First-principles data

r2SCAN with HSE06 band edges run on orthorhombic GaNaO2 (Pna21), sodium-on-gallium antisite defect (Na_Ga) finished: transition level above valence band (-1/-2) = 3.44 eV, transition level below conduction band (-1/-2) = 1.22 eV
r2SCAN with HSE06 band edges run on wurtzite-derived CdGeN2, nitrogen-site vacancy (V_N), 4a position with (x, y, z) = (0.11, 0.16, 0.42) (remark: further charges may be stable) finished: transition level above valence band (+3/+1) = 0.58 eV, transition level below conduction band (+3/+1) = 1.68 eV, transition level above valence band (+1/0) = 2.25 eV, transition level below conduction band (+1/0) = 0.02 eV